Simulation summary

Crystal  Symmetry  Case  Theory  Remark  Result
monolayer GaS on Pt(111)  -  -  r2SCAN+rVV10  -  work per unit area to rigidly separate the interface 0.783 J/m2; interfacial spacing 2.404 Å; WF of the contact 5.878 eV; sheet-induced vacuum level shift -1.249 eV
V2CrMn  F-43m  -  r²SCAN  -  color coordinate L* 80; CIE a* -1; color parameter b* -4; C* value in CIELAB color space 4
Sb2O5  C2/c  -  PBE0  -  calculated lowest direct bandgap 3.18 eV
BaPd2GeSb  P4/nmm  -  r²SCAN  -  electric field gradient (EFG) V_zz at barium nuclei 0.31 ×10²¹ V/m²; EFG asymmetry parameter η at the Ba site 0.00; Ba quadrupolar coupling constant C_Q (absolute value) 1.79 MHz; max. NQR freq. (Ba) 0.893 MHz; electric field gradient (EFG) V_zz at germanium nuclei -8.63 ×10²¹ V/m²; EFG asymmetry parameter η at the Ge site 0.00
CuZnGaF6  P-31c  -  r²SCAN  -  onset of interband transitions 7.08 eV; solar-weighted absorptance of an optically thick sample 94 %; visible light transmission (VLT) through a 10 nm film 95 %; hyperbolic bandwidth 0.00 eV; mean imaginary part of the interband dielectric function from 800 to 2500 nm 0.50
C10H9NO5S  P-1  -  r2SCAN+rVV10  -  m_e* 7.10 m0
non-crystalline FeHfB (atomic ratio Fe:Hf:B = 67:8:25)  -  -  r²SCAN  a learned potential made the glass  harmonic c_V at 100 K 0.198 kJ/(kg K); harmonic c_V at 150 K 0.279 kJ/(kg K); harmonic c_V at 200 K 0.330 kJ/(kg K); harmonic c_V at 250 K 0.363 kJ/(kg K); harmonic c_V at room temperature 0.385 kJ/(kg K); harmonic c_V at 400 K 0.411 kJ/(kg K)
RbTlS  C2/m  neutral thallium-on-sulfur antisite (Tl_{S}), 36-atom cell, from the pure elements  vdW-DF-cx  doubtful: it includes the strain energy of another functional's geometry  E_form 3.6 eV
Zr3O3N2  Cm  nitrogen self-interstitial (N_{i})  r2SCAN with HSE06 band edges  further charges may be stable  unpaired electron number in the q = +3 state 0.00; unpaired electron number in the q = +1 state 2; unpaired electron number in the q = 0 state 1; unpaired electron number in the q = -1 state 0.00; unpaired electron number in the q = -3 state 0.00
monoclinic aluminum niobate  C2/m  -2% biaxial strain in the (001) plane  PBEsol  without LO-TO splitting  highest Γ-point phonon frequency 926 cm⁻¹
Cu5Sc2AlF24  P2/m  -  LDA+U  -  spin-spiral twist rate from the generalised Bloch theorem 140 ° per nm
MnCoAl2  P4/mmm  -  r²SCAN  -  maximum local moment m_max 2.90 μ_B; μ_0M 0.60 T; spin polarization ratio at the Fermi energy (absolute value) 10 %; energy advantage of parallel spin alignment over the best alternative arrangement 57.7 meV per magnetic atom